First-principles data

trigonal Ga4PAsSb2 in P3m1
functional: PET-OMat-S (machine-learned potential)
shear modulus (Hill average): 30.78 GPa
Young's modulus (Hill average): 77.20 GPa
elastic constant C11: 94.38 GPa
elastic constant C12: 34.46 GPa
elastic constant C13: 25.58 GPa
elastic constant C33: 110.7 GPa

rhombohedral InSnPS6 in R3
functional: MACE-MPA-0 (machine-learned potential)
shear modulus (Hill average): 20.88 GPa
Young's modulus (Hill average): 54.86 GPa
elastic constant C11: 95.33 GPa
elastic constant C12: 49.19 GPa
elastic constant C13: 23.53 GPa
elastic constant C33: 71.07 GPa

orthorhombic TaCu2 in Immm
functional: PET-OMAD-S (machine-learned potential)
shear modulus (Hill average): 49.84 GPa
Young's modulus (Hill average): 135.9 GPa
Poisson's ratio (Hill average): 0.364
longitudinal speed of sound in a polycrystal: 4.286 km/s
transverse speed of sound in a polycrystal: 1.984 km/s
elastic Debye temperature: 279.7 K

orthorhombic MoCo5 in Cmmm
functional: MACE-MPA-0 (machine-learned potential)
shear modulus (Hill average): 114.3 GPa
Young's modulus (Hill average): 289.3 GPa
Poisson's ratio (Hill average): 0.266
longitudinal speed of sound in a polycrystal: 6.145 km/s
transverse speed of sound in a polycrystal: 3.469 km/s
elastic Debye temperature: 510.7 K

monoclinic Zr2CoNiSi2 in C2/m
functional: PET-OMat-S (machine-learned potential)
shear modulus (Hill average): 95.54 GPa
Young's modulus (Hill average): 238.6 GPa
Poisson's ratio (Hill average): 0.249
longitudinal speed of sound in a polycrystal: 6.577 km/s
transverse speed of sound in a polycrystal: 3.803 km/s
elastic Debye temperature: 510.5 K

tetragonal MgAg2ZrSe4 in I-42m
functional: DFT-PBEsol
shear modulus (Hill average): 7.68 GPa
Young's modulus (Hill average): 21.98 GPa
elastic constant C11: 62.52 GPa
elastic constant C12: 54.39 GPa
elastic constant C13: 47.44 GPa

monoclinic Ag3Au2Sn in C2
functional: MACE-MPA-0 (machine-learned potential)
shear modulus (Hill average): 18.09 GPa
Young's modulus (Hill average): 50.47 GPa
highest zone-centre vibration of the computed cell: 132.1 cm⁻¹
energy of mixing from Au5Sn and Ag5Sn in the R32 structure: -33.51 meV/atom
Poisson's ratio (Hill average): 0.395
longitudinal speed of sound in a polycrystal: 2.920 km/s

chalcopyrite CdSiSb2
functional: PET-OMAD-S (machine-learned potential)
shear modulus (Hill average): 22.03 GPa
Young's modulus (Hill average): 57.54 GPa
elastic constant C11: 70.09 GPa
elastic constant C12: 40.07 GPa
elastic constant C13: 40.13 GPa
elastic constant C33: 63.67 GPa

rhombohedral Ca2La2Zn2Al in R3m, 4 + 4 superlattice
functional: PET-OMat-S (machine-learned potential)
shear modulus (Hill average): 13.54 GPa
Young's modulus (Hill average): 35.40 GPa
Poisson's ratio (Hill average): 0.307
longitudinal speed of sound in a polycrystal: 3.392 km/s
transverse speed of sound in a polycrystal: 1.789 km/s
elastic Debye temperature: 194.0 K

trigonal MgCdHg2Te4 in P3m1
functional: PET-OMat-S (machine-learned potential)
shear modulus (Hill average): 12.61 GPa
Young's modulus (Hill average): 33.48 GPa
elastic constant C11: 50.99 GPa
elastic constant C12: 27.11 GPa
elastic constant C13: 19.69 GPa
elastic constant C33: 56.55 GPa

Lu4SO7 in Cm
functional: DFT (r2SCAN)
shear modulus (Hill average): 51.33 GPa
Young's modulus (Hill average): 136.5 GPa
energy of mixing from LuO2 and LuS2 in the C2/m structure: 210.2 meV/atom
Poisson's ratio (Hill average): 0.330
longitudinal speed of sound in a polycrystal: 4.802 km/s
transverse speed of sound in a polycrystal: 2.422 km/s

hexagonal ScHBrI in P6_3mc
functional: PET-MAD-S 1.6+D3(BJ) (machine-learned potential)
shear modulus (Hill average): 21.33 GPa
Young's modulus (Hill average): 52.66 GPa
elastic constant C11: 112.2 GPa
elastic constant C12: 30.32 GPa
elastic constant C13: 5.99 GPa
elastic constant C33: 38.23 GPa

Li2CuAsS4 in I-42m
functional: DFT-PBEsol
shear modulus (Hill average): 18.61 GPa
Young's modulus (Hill average): 49.52 GPa
elastic constant C11: 71.65 GPa
elastic constant C12: 48.76 GPa
elastic constant C13: 34.48 GPa

triclinic AuBiW2O8 in P-1
functional: DFT (r2SCAN)
shear modulus (Hill average): 42.75 GPa
Young's modulus (Hill average): 112.1 GPa
Poisson's ratio (Hill average): 0.312
longitudinal speed of sound in a polycrystal: 4.175 km/s
transverse speed of sound in a polycrystal: 2.184 km/s

Pb2ZnSSe2 in Imm2
functional: MACE-MPA-0 (machine-learned potential)
shear modulus (Hill average): 8.00 GPa
Young's modulus (Hill average): 20.97 GPa
Poisson's ratio (Hill average): 0.311
longitudinal speed of sound in a polycrystal: 2.115 km/s
transverse speed of sound in a polycrystal: 1.109 km/s
elastic Debye temperature: 120.9 K

Hf4Cr in I4/m
functional: MACE-MPA-0 (machine-learned potential)
shear modulus (Hill average): 24.60 GPa
Young's modulus (Hill average): 68.37 GPa
elastic constant C11: 150.0 GPa
elastic constant C12: 74.45 GPa
elastic constant C13: 83.13 GPa
elastic constant C33: 146.2 GPa

SrAg4Ge3 in P4/mmm, on the lattice of SrZn4Ge3
functional: MACE-MPA-0 (machine-learned potential)
shear modulus (Hill average): 22.68 GPa
Young's modulus (Hill average): 62.99 GPa
elastic constant C11: 139.5 GPa
elastic constant C12: 53.61 GPa
elastic constant C13: 82.53 GPa
elastic constant C33: 134.0 GPa

tetragonal CuTlS2 in P-4m2
functional: DFT (r2SCAN)
shear modulus (Hill average): 22.50 GPa
Young's modulus (Hill average): 60.41 GPa
elastic constant C11: 104.8 GPa
elastic constant C12: 34.29 GPa
elastic constant C13: 54.35 GPa
elastic constant C33: 80.35 GPa

rhombohedral KIrSe2 in R3m
functional: PET-OMat-S (machine-learned potential)
shear modulus (Hill average): 30.72 GPa
Young's modulus (Hill average): 77.58 GPa
elastic constant C11: 125.0 GPa
elastic constant C12: 39.36 GPa
elastic constant C13: 28.08 GPa
elastic constant C33: 71.12 GPa

monoclinic Pt2AlSi in P2_1/m
functional: MACE-MPA-0 (machine-learned potential)
shear modulus (Hill average): 63.96 GPa
Young's modulus (Hill average): 170.0 GPa
Poisson's ratio (Hill average): 0.329
longitudinal speed of sound in a polycrystal: 4.596 km/s
transverse speed of sound in a polycrystal: 2.321 km/s
elastic Debye temperature: 310.3 K

orthorhombic MnCoNi4 in Pmm2
functional: MEAM (force field)
shear modulus (Hill average): 78.59 GPa
Young's modulus (Hill average): 206.6 GPa
Poisson's ratio (Hill average): 0.314
longitudinal speed of sound in a polycrystal: 5.805 km/s
transverse speed of sound in a polycrystal: 3.020 km/s
elastic Debye temperature: 449.7 K

hexagonal Ti4AgSiN2 in P-6m2
functional: PET-OMat-S (machine-learned potential)
shear modulus (Hill average): 71.89 GPa
Young's modulus (Hill average): 185.9 GPa
elastic constant C11: 257.6 GPa
elastic constant C12: 95.16 GPa
elastic constant C13: 97.53 GPa
elastic constant C33: 249.7 GPa

orthorhombic Y2Pt2Ag in Immm
functional: PET-OMat-S (machine-learned potential)
shear modulus (Hill average): 23.43 GPa
Young's modulus (Hill average): 65.34 GPa
Poisson's ratio (Hill average): 0.394
longitudinal speed of sound in a polycrystal: 3.593 km/s
transverse speed of sound in a polycrystal: 1.502 km/s
elastic Debye temperature: 181.6 K

NiMn2TiO6 in R3
functional: DFT (r2SCAN)
shear modulus (Hill average): 82.86 GPa
Young's modulus (Hill average): 218.4 GPa
elastic constant C11: 334.9 GPa
elastic constant C12: 158.2 GPa
elastic constant C13: 133.3 GPa
elastic constant C33: 287.9 GPa

orthorhombic Zr2As2Te in Immm
functional: PET-OMat-S (machine-learned potential)
shear modulus (Hill average): 36.29 GPa
Young's modulus (Hill average): 89.85 GPa
Poisson's ratio (Hill average): 0.238
longitudinal speed of sound in a polycrystal: 4.260 km/s
transverse speed of sound in a polycrystal: 2.499 km/s
elastic Debye temperature: 277.4 K

orthorhombic In3Al4As6Sb in Imm2
functional: PET-MAD-S 1.6 (machine-learned potential)
shear modulus (Hill average): 31.14 GPa
Young's modulus (Hill average): 79.75 GPa
Poisson's ratio (Hill average): 0.281
Vickers hardness (empirical estimate): 4.702 GPa
longitudinal speed of sound in a polycrystal: 4.678 km/s
transverse speed of sound in a polycrystal: 2.583 km/s

rhombohedral Zr4NbC3N2 in R-3m
functional: SevenNet-0 (machine-learned potential)
shear modulus (Hill average): 125.0 GPa
Young's modulus (Hill average): 323.2 GPa
elastic constant C11: 416.0 GPa
elastic constant C12: 168.7 GPa
elastic constant C13: 189.1 GPa
elastic constant C33: 410.4 GPa

ZrSe2 in P21/m
functional: DFT (r2SCAN)
shear modulus (Hill average): 31.85 GPa
Young's modulus (Hill average): 82.42 GPa
Poisson's ratio (Hill average): 0.294
longitudinal speed of sound in a polycrystal: 4.324 km/s
transverse speed of sound in a polycrystal: 2.337 km/s

cubic MgCoNiIn in F-43m
functional: PET-OMat-S (machine-learned potential)
shear modulus (Hill average): 46.24 GPa
Young's modulus (Hill average): 121.9 GPa
elastic constant C11: 136.1 GPa
elastic constant C12: 99.38 GPa
elastic constant C44: 84.29 GPa
Poisson's ratio (Hill average): 0.318

hexagonal Cs2AgAuTe2 in P-6m2
functional: DFT-PBEsol
shear modulus (Hill average): 14.48 GPa
Young's modulus (Hill average): 37.27 GPa
elastic constant C11: 68.76 GPa
elastic constant C12: 38.26 GPa
elastic constant C13: 11.26 GPa
elastic constant C33: 33.57 GPa

tetragonal NiPt6In in P4/mmm
functional: PET-OMat-S (machine-learned potential)
shear modulus (Hill average): 53.56 GPa
Young's modulus (Hill average): 147.7 GPa
elastic constant C11: 249.9 GPa
elastic constant C12: 182.0 GPa
elastic constant C13: 178.1 GPa
elastic constant C33: 250.0 GPa

NaKS in F-43m
functional: PET-OMAD-S (machine-learned potential)
shear modulus (Hill average): 8.33 GPa
Young's modulus (Hill average): 22.33 GPa
elastic constant C11: 42.41 GPa
elastic constant C12: 13.70 GPa
elastic constant C44: 5.70 GPa
Poisson's ratio (Hill average): 0.340